{"formula": "lithium thallium zinc oxide (LiTlZn₂O₄)", "sg": "Pmn2₁, orthorhombic", "xc": "r2SCAN+rVV10", "volume of the conventional unit cell (Z = 2) [Å³]": 199.7}
{"formula": "mercury palladium fluoride (Hg₂PdF₄)", "sg": "Immm, orthorhombic", "xc": "rev-vdW-DF2", "volume of the conventional unit cell [Å³]": 256.2, "number of atoms in the cell": 14}
{"formula": "double perovskite Sr₂YTaO₆", "xc": "HSE06 hybrid DFT", "volume of the conventional unit cell [Å³]": 280.6, "number of formula units Z": 2}
{"formula": "PbSiAs₂", "sg": "I4̄2d, tetragonal", "xc": "LAK", "volume of the conventional unit cell [Å³]": 433.2, "number of atoms in the cell": 16}
{"formula": "lead zirconium niobium oxide (Pb₂ZrNbO₆)", "sg": "Pmm2, orthorhombic", "xc": "MACE-MPA-0 (machine-learned potential)", "volume of the conventional unit cell [Å³]": 148.2, "number of formula units Z": 1}
{"formula": "IrCu3", "sg": "Pnma", "xc": "r2SCAN meta-GGA", "volume of the conventional unit cell (Z = 4) [Å³]": 197.6, "volume per atom [Å³]": 12.35}
{"formula": "ordered Sn₀.₅Ge₀.₅O₂", "sg": "I4₁md, tetragonal", "xc": "r2SCAN meta-GGA", "volume of the conventional unit cell (24 atoms) [Å³]": 257.0, "volume per atom [Å³]": 10.71}
{"formula": "bcc Bi", "xc": "SCAN", "volume of the conventional unit cell (2 atoms) [Å³]": 60.52}
{"formula": "Fr4Ag3Cl10", "sg": "I4/mmm", "xc": "r2SCAN+rVV10", "volume of the conventional unit cell [Å³]": 994.5, "number of formula units Z": 2}
{"formula": "Pt₂Ir₂GeSi₃", "sg": "Pm, monoclinic", "xc": "MACE-MPA-0 (machine-learned potential)", "volume of the conventional unit cell (8 atoms) [Å³]": 121.6}
{"formula": "Mg4ScZn5", "sg": "P4/mmm", "xc": "r2SCAN meta-GGA", "volume of the conventional unit cell (Z = 1) [Å³]": 175.1}
{"formula": "W₂HfMoS₄Se₄", "sg": "Pm, monoclinic", "xc": "PBE+D3(BJ)", "volume of the conventional unit cell (Z = 1) [Å³]": 231.0, "volume per atom [Å³]": 19.25}
{"formula": "zinc silver gallium selenide (Zn₂AgGaSe₄)", "sg": "Amm2, orthorhombic", "xc": "DFT (PBEsol)", "volume of the conventional unit cell (16 atoms) [Å³]": 380.4, "volume per atom [Å³]": 23.77}
{"formula": "Hf-Cu-Ga compound Hf₂CuGa", "sg": "Amm2, orthorhombic", "xc": "r2SCAN meta-GGA", "volume of the conventional unit cell (8 atoms) [Å³]": 141.4, "volume per atom [Å³]": 17.67}
{"formula": "LaNI", "sg": "C2/m, monoclinic", "xc": "r2SCAN+rVV10", "volume of the conventional unit cell [Å³]": 317.6, "number of formula units Z": 4}
{"formula": "HfNbSiGeO₈", "sg": "I4̄m2, tetragonal", "xc": "MACE-MPA-0 (machine-learned potential)", "volume of the conventional unit cell [Å³]": 272.0, "number of atoms in the cell": 24, "volume per atom [Å³]": 11.33}